First-principles data

crystal & symmetry & functional & result \\
\hline
TiW3Fe8 & P3m1 & PET-OMat-S (machine-learned potential) & unit-cell volume (Z = 1) 146.7 Å³; volume per atom 12.23 Å³ \\
Bi$_4$GeSTe$_6$ & P$\bar{3}$m1 & optPBE-vdW & unit-cell volume (12 atoms) 404.5 Å³; volume per atom 33.71 Å³ \\
AgCuSn$_5$Te$_7$ & P1 & r2SCAN meta-GGA & unit-cell volume (Z = 1) 421.0 Å³ \\
C$_9$H$_{12}$N$_4$O$_4$S & P$\bar{1}$ & r2SCAN+rVV10 & unit-cell volume 576.6 Å³; number of formula units Z 2 \\